YWN3 [Ama2] by r2SCAN with spin–orbit coupling => undoped conductivity over relaxation time (900 K) 0.00025 ×10¹⁸ per Ω m s
In3S2 [R-3m] by PET-OMat-S (machine-learned potential) => lowest optical phonon at the zone centre (negative if imaginary) 37.05 cm⁻¹
RbMg4P2As [P4/mmm] by DFT-PBEsol => hole mass (harmonic mean over directions) 0.870 m_e, shear modulus (Hill average) 14.34 GPa, Young's modulus (Hill average) 36.93 GPa, elastic constant C11 85.61 GPa, elastic constant C12 13.46 GPa
ordered PbZr0.5Ti0.5O3 [R3m], P_O defect, 9b (0.18, 0.82, 0.8) by r2SCAN with HSE06 band edges (remark: further charges may be stable) => transition level above valence band (+3/-1) 2.30 eV, transition level below conduction band (+3/-1) 1.58 eV
Ac3GeSe2 [Immm] by r2SCAN+rVV10 => states at the Fermi level per eV per atom of its element (Ac 6d) 0.45, states at the Fermi level per eV per atom of its element (Ac 5f) 0.067, states at the Fermi level per eV per atom of its element (Ge 4s) 0.002, states at the Fermi level per eV per atom of its element (Ge 4p) 0.13, states at the Fermi level per eV per atom of its element (Se 4p) 0.040
Li2Fe3(P2O7)2 [P2_1/c] by r2SCAN+U => magnetic moment 0.00 μB/atom
Mg2MnAl3 [Cmcm] by DFT-r2SCAN => density 2.97 g/cm³, energy above competing phases -2 meV/atom, cohesive energy 3.05 eV/atom, states at Fermi level 0.30 per eV per atom
Sc4SiAsTe2 [P2/m] by DFT-r2SCAN => resistivity times mean free path along worst axis 34.8 ×10⁻¹⁶ Ω m²